First-principles data

Crystal & Symmetry & Functional & Remark & Result \\
\hline
Pb$_5$HgSe$_6$ (lead mercury selenide) & C2/m & GGA-PBEsol & - & unit-cell volume 660.2 Å³; number of atoms in the cell 24 \\
Cu$_2$ZnZrSe$_4$ (copper zinc zirconium selenide) & Aem2 & PET-OMat-S (machine-learned potential) & - & volume of the unit cell (Z = 4) 759.1 Å³ \\
Li$_4$Ni$_3$F$_{12}$ (lithium nickel fluoride) & P-1 & r2SCAN+U & - & conventional cell volume (Z = 1) 188.9 Å³ \\
Mg$_2$ZnAl intermetallic & P1 & GGA-PBEsol & - & volume of the unit cell (16 atoms) 296.4 Å³ \\
2H-YCuO2 & P63/mmc & PET-OMAD-S (machine-learned potential) & - & unit cell volume (Z = 2) 120.4 Å³ \\
Zr4PtCu & I422 & GGA-PBEsol & - & volume of the unit cell 228.2 Å³; number of atoms in the cell 12 \\
NaBaCdSb (sodium barium cadmium antimonide) & F-43m & GGA-PBEsol & - & cell volume 500.1 Å³; number of formula units Z 4 \\
stannic selenide & P6$_2$22 & MACE-MPA-0 (machine-learned potential) & doubtful: it relaxed to a cell whose proportions differ from the given one's by over 8% & conventional cell volume 394.1 Å³; number of atoms in the cell 9 \\
Zn4Ag3 & I4/mmm & PET-OMAD-S (machine-learned potential) & - & volume of the unit cell (14 atoms) 209.1 Å³ \\
zinc-blende InP & F-43m & SCAN & - & cell volume 203.9 Å³; number of atoms in the cell 8 \\
Ba$_2$IrGa intermetallic & R3m & HSE12s & - & unit-cell volume (hexagonal axes, Z = 3) 450.7 Å³ \\
zabuyelite (dilithium carbonate) & - & optB86b-vdW & - & unit-cell volume 234.0 Å³; number of atoms in the cell 24 \\
Y$_3$Ga$_2$Al$_3$N$_8$ (yttrium gallium aluminum nitride) & P3m1 & r²SCAN & - & cell volume 214.6 Å³; number of atoms in the cell 16; volume per atom 13.41 Å³ \\
TiTa2C2 & C2/c & r²SCAN & - & unit cell volume (20 atoms) 253.4 Å³ \\
GdZnAsO & P4/nmm & r²SCAN & - & volume of the conventional unit cell 140.4 Å³; number of formula units Z 2 \\
Bi3Tl3Se2STe3 & Cm & GGA-PBEsol & - & volume of the conventional unit cell (Z = 2) 739.6 Å³ \\
ZrV$_2$O$_6$F$_2$ & P-3m1 & r2SCAN+rVV10 & - & unit-cell volume (11 atoms) 164.3 Å³ \\
MgFeO$_4$ (magnesium iron oxide) & Pnc2 & HSE & - & unit cell volume 119.3 Å³; number of atoms in the cell 12 \\
Ti2PtAl & P4/mmm & r²SCAN & - & volume of the conventional unit cell 62.36 Å³; number of formula units Z 1; volume per atom 15.59 Å³ \\
Gd2NiCuIn & Amm2 & r²SCAN & - & volume of the unit cell (Z = 2) 212.6 Å³ \\
Nb2CoB2 & Immm & r²SCAN & - & cell volume V 110.7 Å³; number of atoms in the cell 10 \\
Na4HF3 & Pm-3m & r²SCAN & - & unit cell volume 99.28 Å³; number of formula units Z 1 \\
Sc(CN$_2$)F & C2/m & HSE & - & unit-cell volume (Z = 4) 294.0 Å³; volume per atom 14.70 Å³ \\
Fr4NaAg3S4 & C2/m & r²SCAN & - & volume of the conventional unit cell 856.9 Å³; number of formula units Z 2 \\
Y$_2$ScInN$_4$ (yttrium scandium indium nitride) & Pmmm & HSE & - & cell volume 106.4 Å³; number of atoms in the cell 8; volume per atom 13.30 Å³ \\
Mn$_3$FeNi$_{12}$ intermetallic & Im-3m & GGA-PBEsol & - & unit-cell volume 344.1 Å³; number of formula units Z 2 \\
La$_2$IrRh intermetallic & Fm-3m & PET-OMat-S (machine-learned potential) & - & volume of the unit cell 371.6 Å³; number of formula units Z 4 \\
Mg$_2$FeNi$_5$B$_2$ (magnesium iron nickel boride) & P4/mbm & r²SCAN & - & volume of the unit cell 216.6 Å³; number of formula units Z 2 \\
Ga$_7$P$_2$As$_5$ & R3m & GGA-PBE & - & conventional cell volume (hexagonal axes, 42 atoms) 961.0 Å³ \\
Pr$_4$Mg$_3$Ru$_2$ intermetallic & P2/m & r²SCAN & - & volume of the unit cell (Z = 1) 245.1 Å³ \\
Mg$_3$CrSe$_4$ (magnesium chromium selenide) & Pm-3m & r²SCAN & - & volume of the conventional unit cell (8 atoms) 160.6 Å³ \\
Zn$_5$S$_3$SeTe & C222$_1$ & GGA-PBEsol & - & unit cell volume 854.7 Å³; number of atoms in the cell 40 \\